According to r²SCAN, KTl3(SeO3)2 (space group P-3m1) has an energy above the hull (EAH) of 16 meV per atom, a cohesive energy Ec of 3.51 eV/atom, a density of 6.20 g/cc and a DFT+SOC formation energy of -1.026 eV/atom.
According to r²SCAN, Na2Rh2ZrO6 (space group C2/m) has an energy above the hull (EAH) of 74 meV per atom, a cohesive energy Ec of 5.18 eV/atom and a density of 5.43 g/cc.
At the r2SCAN+rVV10 level, RhI2Cl (space group C2/m) shows an energy above the hull (EAH) of 13 meV per atom, a cohesive energy Ec of 3.05 eV/atom, a density of 5.50 g/cc and a DFT+SOC formation energy of -0.529 eV/atom.
At the r2SCAN+rVV10 level, Li3HoEr2Te6 (space group C2/m) (remark: 4f levels left out) shows an energy above the hull (EAH) of 0.0 meV per atom, a density of 6.38 g/cc and a DFT+SOC formation energy of -1.499 eV/atom.
At the r²SCAN level, Ag3RhF6 (space group C2/m) shows an energy above the hull (EAH) of 0.0 meV per atom, a cohesive energy Ec of 3.39 eV/atom and a density of 6.51 g/cc.
In experiments on CuAlS2 (I-42d), the density is 3.47 g/cm³ (chalcopyrite). According to r²SCAN, chalcopyrite copper aluminium disulphide has an energy above the hull (EAH) of 0.0 meV per atom, a cohesive energy Ec of 4.32 eV/atom and a density of 3.50 g/cc.
At the r2SCAN+rVV10 level, LiBa3N (space group P63/mmc) shows an energy above the hull (EAH) of 0.0 meV per atom, a cohesive energy Ec of 3.02 eV/atom and a density of 3.59 g/cc.
According to r2SCAN+U, NaCoCl4 (space group P-1) has an energy above the hull (EAH) of 100 meV per atom and a density of 2.58 g/cc.
According to r2SCAN+rVV10, (C6H10N2)Br2 (space group P-1) has an energy above the hull (EAH) of 145 meV per atom, a cohesive energy Ec of 4.35 eV/atom and a density of 2.15 g/cc.
At the r2SCAN+U level, YBiNi2O6 (space group R3) shows an energy above the hull (EAH) of 28 meV per atom, a density of 7.10 g/cc and a DFT+SOC formation energy of -1.803 eV/atom.
At the r2SCAN+U level, NaTl2CrF6 (space group Fm-3m) shows an energy above the hull (EAH) of 0.0 meV per atom, a density of 6.66 g/cc and a DFT+SOC formation energy of -2.642 eV/atom.
At the r²SCAN level, ZnSi64 (space group P-43m) shows an energy above the hull (EAH) of 39 meV per atom, a cohesive energy Ec of 4.58 eV/atom and a density of 2.38 g/cc.